Computed values

Formula & Space group & Case & Method & Remark & Energy of formation [eV/atom] \\
\hline
copper zinc silicon sulfide & No. 31 & - & DFT-PBEsol & - & -0.60 \\
Mo1 Nb3 Ru1 & No. 63 & - & r2SCAN+SOC & doubtful: it includes the strain energy of another functional's geometry & -0.26 \\
Rh1 Sb3 Zn3 & No. 147 & no spin & r2SCAN+rVV10 & - & -0.01 \\
Ag4 Si1 & No. 229 & - & DFT (LDA) & - & 0.21 \\